hybrid DFT (HSE06) gives the V<sub>Zn</sub>[0] defect in Ba<sub>2</sub>MnZn<sub>2</sub>As<sub>2</sub>O<sub>2</sub> (I4/mmm) (36-atom cell) a mean density of states in a window of roughly ±0.4 eV centred on E<sub>F</sub> of 0.127 states/eV per atom, a spin polarisation of the electronic states near the Fermi level of 31.01 %, a total spin moment per cell of 18.68 μB and a largest local magnetic moment (spin contribution) of 4.141 μB.

DFT (r2SCAN) predicts that Sr<sub>6</sub>Y<sub>2</sub>Al<sub>4</sub>O<sub>15</sub> (C2) (remark: signs depend on the cell's orientation) has a r<sub>63</sub> of -0.14 pm/V and a r<sub>43</sub> of 0.12 pm/V.